Formula & Symmetry & System & Functional & Remark & Result \\
\hline
ScSbSe3 & R3m & electrons & HSE06 + spin-orbit coupling & - & max. power factor/τ (Seebeck magnitude ≥ 100 μV/K, T = 300 K) 2.6 ×10¹⁰ W/(m K² s); max. power factor/τ (Seebeck magnitude ≥ 100 μV/K, T = 600 K) 14 ×10¹⁰ W/(m K² s) \\
La2Ti3O9 & P-1 & holes & HSE06 + spin-orbit coupling & - & maximum power factor per unit relaxation time (PF/τ) at room temperature 7.9 ×10¹⁰ W/(m K² s); maximum power factor per unit relaxation time (PF/τ) at 600 K 10 ×10¹⁰ W/(m K² s); maximum power factor per unit relaxation time (PF/τ) at 900 K 12 ×10¹⁰ W/(m K² s) \\
Ca3Al2As4 & C2/c & holes & HSE06 + spin-orbit coupling & - & maximum power factor per unit relaxation time (PF/τ) at room temperature 2.8 ×10¹⁰ W/(m K² s); maximum power factor per unit relaxation time (PF/τ) at 600 K 7.4 ×10¹⁰ W/(m K² s); maximum power factor per unit relaxation time (PF/τ) at 900 K 13 ×10¹⁰ W/(m K² s) \\
monoclinic AgGa$_5$Te$_8$ & C2, no. 5 & conduction electrons & r2SCAN + spin-orbit coupling & The undoped crystal's own electrons and holes change the coefficient by 10 μV/K or more up to 10¹⁹ per cm³ at 600 K and up to 10¹⁹ at 900 K, and the second set's often at heavier doping and lower temperature too. Those values hang on the gap, and on giving electrons and holes the same relaxation time. r2SCAN usually makes a gap too narrow. HSE06 gives these bands a gap of 0.56 eV & max. power factor/τ (Seebeck magnitude ≥ 100 μV/K, T = 300 K) 2.4 ×10¹⁰ W/(m K² s) \\
orthorhombic BaMgSe$_2$ & Cmcm, no. 63 & holes & HSE06 + spin-orbit coupling & - & maximum power factor per unit relaxation time (PF/τ) at room temperature 7.2 ×10¹⁰ W/(m K² s); maximum power factor per unit relaxation time (PF/τ) at 600 K 20 ×10¹⁰ W/(m K² s); maximum power factor per unit relaxation time (PF/τ) at 900 K 36 ×10¹⁰ W/(m K² s) \\
tetragonal AgCuAl$_2$S$_4$ & I-42m, no. 121 & holes & r2SCAN + spin-orbit coupling & - & max. power factor/τ (Seebeck magnitude ≥ 100 μV/K, T = 300 K) 12 ×10¹⁰ W/(m K² s) \\
hexagonal CaZnSn & P6$_3$/mmc, no. 194 & holes & r2SCAN + spin-orbit coupling & The undoped crystal's own electrons and holes change the coefficient by 10 μV/K or more up to 10²⁰ per cm³ at 300 K, up to 10²⁰ at 600 K and up to 10²⁰ at 900 K, and the second set's often at heavier doping and lower temperature too. Those values, of which some even have their sign reversed, hang on the overlap, and on giving electrons and holes the same relaxation time. r2SCAN can close a real gap. HSE06 gives these bands no gap & maximum power factor per unit relaxation time (PF/τ) at room temperature 5.1 ×10¹⁰ W/(m K² s); maximum power factor per unit relaxation time (PF/τ) at 600 K 15 ×10¹⁰ W/(m K² s); maximum power factor per unit relaxation time (PF/τ) at 900 K 26 ×10¹⁰ W/(m K² s) \\
CaMg2As2 & P-3m1 & electrons & r2SCAN + spin-orbit coupling & - & maximum power factor per unit relaxation time (PF/τ) at room temperature 21 ×10¹⁰ W/(m K² s); maximum power factor per unit relaxation time (PF/τ) at 600 K 51 ×10¹⁰ W/(m K² s); maximum power factor per unit relaxation time (PF/τ) at 900 K 81 ×10¹⁰ W/(m K² s) \\
cubic ReTeS & F-43m, no. 216 & conduction electrons & r2SCAN + spin-orbit coupling & The undoped crystal's own electrons and holes change the coefficient by 10 μV/K or more up to 10¹⁹ per cm³ at 300 K, up to 10²⁰ at 600 K and up to 10²¹ at 900 K, and the second set's often at heavier doping and lower temperature too. Those values, of which some even have their sign reversed, hang on the gap, and on giving electrons and holes the same relaxation time. r2SCAN usually makes a gap too narrow. HSE06 gives these bands a gap of 0.43 eV & maximum power factor per unit relaxation time (PF/τ) at room temperature 6.6 ×10¹⁰ W/(m K² s); maximum power factor per unit relaxation time (PF/τ) at 600 K 16 ×10¹⁰ W/(m K² s); maximum power factor per unit relaxation time (PF/τ) at 900 K 21 ×10¹⁰ W/(m K² s) \\
rhombohedral GaSiTe & R-3m, no. 166 & conduction electrons & r2SCAN + spin-orbit coupling & The undoped crystal's own electrons and holes change the coefficient by 10 μV/K or more up to 10¹⁸ per cm³ at 900 K, and the second set's often at heavier doping and lower temperature too. Those values hang on the gap, and on giving electrons and holes the same relaxation time. r2SCAN usually makes a gap too narrow. HSE06 gives these bands a gap of 1.08 eV & maximum power factor per unit relaxation time (PF/τ) at room temperature 14 ×10¹⁰ W/(m K² s); maximum power factor per unit relaxation time (PF/τ) at 600 K 44 ×10¹⁰ W/(m K² s); maximum power factor per unit relaxation time (PF/τ) at 900 K 85 ×10¹⁰ W/(m K² s) \\
orthorhombic cesium beryllium phosphate & Pnma, no. 62 & conduction electrons & r2SCAN + spin-orbit coupling & - & maximum power factor per unit relaxation time (PF/τ) at room temperature 2.9 ×10¹⁰ W/(m K² s); maximum power factor per unit relaxation time (PF/τ) at 600 K 7.9 ×10¹⁰ W/(m K² s); maximum power factor per unit relaxation time (PF/τ) at 900 K 14 ×10¹⁰ W/(m K² s) \\
cubic Ga$_8$SbAs$_7$ & F-43m, no. 216 & holes & HSE06 + spin-orbit coupling & - & max. power factor/τ (Seebeck magnitude ≥ 100 μV/K, T = 300 K) 4.9 ×10¹⁰ W/(m K² s); max. power factor/τ (Seebeck magnitude ≥ 100 μV/K, T = 600 K) 19 ×10¹⁰ W/(m K² s); max. power factor/τ (Seebeck magnitude ≥ 100 μV/K, T = 900 K) 41 ×10¹⁰ W/(m K² s) \\
rhombohedral Sc$_6$MoO$_{12}$ & R-3, no. 148 & conduction electrons & HSE06 + spin-orbit coupling & The electrons are so heavy that they may hop rather than move in bands, which the calculation assumes & maximum power factor per unit relaxation time (PF/τ) at room temperature 6.9 ×10¹⁰ W/(m K² s); maximum power factor per unit relaxation time (PF/τ) at 600 K 6.1 ×10¹⁰ W/(m K² s); maximum power factor per unit relaxation time (PF/τ) at 900 K 6.1 ×10¹⁰ W/(m K² s) \\
orthorhombic Na$_2$LiAlP$_2$ & Cmce, no. 64 & conduction electrons & r2SCAN + spin-orbit coupling & - & maximum power factor per unit relaxation time (PF/τ) at room temperature 12 ×10¹⁰ W/(m K² s); maximum power factor per unit relaxation time (PF/τ) at 600 K 25 ×10¹⁰ W/(m K² s); maximum power factor per unit relaxation time (PF/τ) at 900 K 40 ×10¹⁰ W/(m K² s) \\
hexagonal HoMgIn & P-62m, no. 189 & holes & r2SCAN + spin-orbit coupling & The undoped crystal's own electrons and holes change the coefficient by 10 μV/K or more up to 10²⁰ per cm³ at 300 K, up to 10²¹ at 600 K and up to 10²¹ at 900 K, and the second set's often at heavier doping and lower temperature too. Those values, of which some even have their sign reversed, hang on the overlap, and on giving electrons and holes the same relaxation time. r2SCAN can close a real gap. In the DFT code and without spin-orbit coupling, HSE06 gives these bands no gap & maximum power factor per unit relaxation time (PF/τ) at room temperature 2.1 ×10¹⁰ W/(m K² s); maximum power factor per unit relaxation time (PF/τ) at 600 K 4.6 ×10¹⁰ W/(m K² s); maximum power factor per unit relaxation time (PF/τ) at 900 K 5.6 ×10¹⁰ W/(m K² s) \\
cubic LiInRh$_4$O$_8$ & F-43m, no. 216 & conduction electrons & HSE06 + spin-orbit coupling & - & maximum power factor per unit relaxation time (PF/τ) at room temperature 9.0 ×10¹⁰ W/(m K² s); maximum power factor per unit relaxation time (PF/τ) at 600 K 24 ×10¹⁰ W/(m K² s); maximum power factor per unit relaxation time (PF/τ) at 900 K 41 ×10¹⁰ W/(m K² s) \\